Calculated properties

When disodium hexachlorostannate (Na₂SnCl₆) in P3̄1m, #162 is calculated with PBEsol, the formation energy is -1.36 eV per atom.
When GeV₂O₇ in C2/m, #12 is calculated with r2SCAN+rVV10, the formation energy is -2.21 eV per atom.
When NaHgBF4 in C2/m is calculated with r²SCAN, the formation energy is -2.65 eV per atom.
We ran r²SCAN on YTa₂Fe₉ in R3̄m, #166 and found that its formation energy is -0.04 eV per atom.
When K₂CaSnS₄ in P2/m, #10 is calculated with PET-OMat-S (machine-learned potential), the formation energy is -1.18 eV per atom.
When Be2Zn3Se3Te2 in Cm is calculated with HSE06, the formation energy is -0.72 eV per atom.
We ran HSE06 on SnGeTiO6 in P312 and found that its formation energy is -2.13 eV per atom.
When Ca₂AlRuO₆ in P4/mmm, #123 is calculated with r²SCAN, the formation energy is -2.54 eV per atom.
We ran r2SCAN+rVV10 on a chemically disordered alloy of ZnSn(Sb₀.₇₅P₀.₂₅)₂ in I4̄2d, #122 and found that its formation energy is -0.10 eV per atom.
We ran RPA@r2SCAN on CaCu2Sn2 in C2/m and found that its formation energy is -0.34 eV per atom.
We ran r²SCAN on CaLaCuSn in F4̄3m, #216 and found that its formation energy is -0.48 eV per atom.
When Sr₂Rh₂GeSi in P4mm, #99 is calculated with r2SCAN+rVV10, the formation energy is -0.79 eV per atom.